First-principles data

With hybrid DFT (HSE06), we obtain for Rb3KFe2O8 (space group P-3m1, trigonal) a calculated band gap of 3.59 eV. With DFT (r2SCAN), we obtain for Cu6Zn5Ga (space group Cmmm, orthorhombic) a Cu 3d partial density of states at the Fermi level per eV per Cu atom of 0.064, a Zn 3d partial density of states at the Fermi level per eV per Zn atom of 0.006, a Ga 4s partial density of states at the Fermi level per eV per Ga atom of 0.063 and a Ga 4p partial density of states at the Fermi level per eV per Ga atom of 0.34. With DFT (r2SCAN), we obtain for RbHoO2 (space group R-3m, rhombohedral) (at 600 K) a median speed of heat-carrying phonons along the lowest-κ direction of 1.7 km s⁻¹ and a median τ of heat-carrying phonons along the direction of lowest κ of 5.2 ps. Calculations on Mg2Te2O7 (space group Cm) (at 600 K) with DFT (r2SCAN) yield a phonon thermal conductivity in the a direction inside one 100 nm grain of 2.4 W/mK, a lattice thermal conductivity along the b axis within a single 100 nm grain of 1.6 W/mK and a c-axis κph within one 100 nm crystallite of 1.6 W/mK. With HSE06 + spin-orbit coupling, we obtain for electrons in K4OBr2 (space group I4/mmm) a thermopower at 600 K for a doping level of 1e+18 cm⁻³ of -472 μV/K, a thermopower at 600 K for a doping level of 1e+19 cm⁻³ of -277 μV/K and a thermopower at 600 K for a doping level of 1e+20 cm⁻³ of -110 μV/K. Calculations on CaMg2NpO6 (space group R3, rhombohedral) with DFT (r2SCAN) yield an energy above the hull (EAH) of 61 meV/atom, a cohesive energy per atom of 5.77 eV per atom, a density ρ of 5.66 g/cc and a spin-orbit-corrected formation energy per atom of -3.110 eV per atom. Calculations on La2Pd2Ga (space group P4/mbm, tetragonal) with DFT (r2SCAN) yield an imaginary part of the interband dielectric function at 3 eV of 11 and an imaginary part of the interband dielectric function at 5 eV of 7.1. Calculations on Pt3Cu3Ga2 (space group Pmmm, orthorhombic) with DFT (r2SCAN) yield a formation enthalpy of -0.42 eV per atom.